monoclinic C8H6Se2 in #14; PET-OMat-S+D3(BJ) (machine-learned potential); cell volume (32 atoms) 380.8 Å³
RuCo7 in Amm2; GGA-PBE; unit cell volume (Z = 2) 179.9 Å³
cubic Lu6Pd16In7 intermetallic in #225; r²SCAN; volume of the conventional unit cell (116 atoms) 2184 Å³
NbMoSi in Pnma; GGA-PBEsol; unit cell volume (12 atoms) 182.7 Å³; volume per atom 15.23 Å³
monoclinic bismuth disulfide in #14; r2SCAN+rVV10; unit-cell volume (Z = 4) 283.4 Å³; volume per atom 23.62 Å³
Nb2WTaC4 in Cm; GGA-PBEsol; unit cell volume (Z = 2) 176.9 Å³
Tl2BiAsTe4 in P2/m; LDA; conventional cell volume (8 atoms) 246.1 Å³
In3AlBi4 in Pm; PET-MAD-S 1.6 (machine-learned potential); cell volume 294.6 Å³; number of formula units Z 1
orthorhombic Mg3STe2 in #44; r²SCAN; cell volume V (12 atoms) 354.2 Å³
IrSi2 in Fm-3m; r²SCAN; volume of the unit cell 183.0 Å³; number of formula units Z 4; volume per atom 15.25 Å³
tetragonal Sr2Rh7P6 (strontium rhodium phosphide) in #113; r²SCAN; volume of the conventional unit cell 507.3 Å³; number of formula units Z 2; volume per atom 16.91 Å³
monoclinic Sr6TeS4Se in #12; GGA-PBEsol; volume of the conventional unit cell 689.6 Å³; number of formula units Z 2; volume per atom 28.73 Å³
Ba6PtTi2O11 in Immm; r2SCAN+rVV10; unit cell volume 631.6 Å³; number of atoms in the cell 40
tetragonal InScAl2N4 (indium scandium aluminum nitride) in #111; PW91; cell volume 102.4 Å³; number of formula units Z 1
monoclinic CuTe2Cl in #14; PBE+D3(BJ); unit-cell volume (16 atoms) 415.8 Å³
orthorhombic ZrTa2 intermetallic in #69; GGA-PBE; unit cell volume 235.6 Å³; number of atoms in the cell 12
cubic LaScGa2 intermetallic in #225; PET-OMat-S (machine-learned potential); unit cell volume (16 atoms) 369.1 Å³
Cs2V3O8 in P4bm; r2SCAN+U; cell volume V 484.4 Å³; number of atoms in the cell 26
cubic manganese gallium oxide in #227; r2SCAN+rVV10; unit cell volume (56 atoms) 596.4 Å³; volume per atom 10.65 Å³
tetragonal BeAg2SiS4 in #121; BEEF-vdW; unit cell volume (16 atoms) 316.2 Å³
tetragonal Mg2ZnSe2Te in #119; GGA-PBEsol; volume of the conventional unit cell 324.3 Å³; number of formula units Z 2
cubic tin difluoride in #225; PBE0; unit-cell volume 200.3 Å³; number of atoms in the cell 12; volume per atom 16.69 Å³
cubic CrIr3 intermetallic in #221; r²SCAN; unit cell volume 55.17 Å³; number of formula units Z 1
Mg2GdAg in I4/mmm; LDA+U; cell volume (Z = 2) 164.1 Å³
monoclinic In2Al2N3P in #8; r²SCAN; volume of the conventional unit cell (Z = 2) 241.6 Å³
tetragonal PbCdTeSe in #123; PET-OMat-S (machine-learned potential); unit-cell volume (Z = 1) 120.0 Å³
AlIn2Ga5As8 in Cm; MACE-MPA-0 (machine-learned potential); cell volume V 803.3 Å³; number of formula units Z 2
tetragonal holmium lithium fluoride in #88; HSE06; unit-cell volume (24 atoms) 283.4 Å³
orthorhombic WSnSi (tungsten tin silicide) in #63; MACE-MPA-0 (machine-learned potential); unit-cell volume 195.7 Å³; number of atoms in the cell 12; volume per atom 16.31 Å³
tetragonal GeBi2Te4 in #119; PET-MAD-S 1.6 (machine-learned potential); unit-cell volume 471.7 Å³; number of atoms in the cell 14
monoclinic BiP5 (bismuth phosphide) in #8; r2SCAN+D3(BJ); unit cell volume 258.7 Å³; number of formula units Z 2
cubic Hf3Pt intermetallic in #223; r2SCAN-L; unit cell volume 156.6 Å³; number of formula units Z 2